formula, space group, system, functional, remark, result
LaRhTeO6, #163, -, r2SCAN, -, valence-band hole effective mass within the ab plane 6.0 m₀; c-axis hole effective mass 17 m₀
ordered CuIn0.5Al0.5Se0.5S1.5, #1, "(100) surface plane, S termination above Al and, on the other side, Cu termination above S", r2SCAN, -, mean surface energy γ 0.54 J m⁻²; mean direction-averaged surface stress (tensile positive) -0.1 N/m
ZrTiNbN3, Imm2, -, LDA, doubtful: it includes the strain energy of another functional's geometry, formation energy -1.91 eV/atom
C12H9ClFNO3, #2, -, r2SCAN+rVV10, -, shortest C–Cl distance 1.71 angstrom
Mg2MnO4, #65, at 300 K, r2SCAN+U, -, phononic part of the thermal conductivity 23 W m⁻¹ K⁻¹; lattice thermal conductivity κ_pure of isotopically pure material 23 W m⁻¹ K⁻¹; lattice thermal conductivity at a grain size of 100 nm 15 W m⁻¹ K⁻¹; lattice thermal diffusivity α_L 7.9 mm²/s; ρc_v 2.86 MJ/(m³ K); heat-capacity-weighted anharmonic linewidth (% of frequency) 0.96
Co3Ti2S2, #166, on the lattice of Co3Sn2S2, HSE06, doubtful, maximum atom-resolved spin moment 1.200 Bohr magnetons
KSnH, #40, -1% biaxial strain in the (001) plane, r2SCAN, without LO-TO splitting, top zone-centre optical mode 1538 cm⁻¹
SrWON2, #1, "W-site Mn, site 1a at 0.1 0.16 0.61", HSE06, further charges may be stable, ε(-1/-2) − E_v 0.66 eV; E_c − ε(-1/-2) 0.75 eV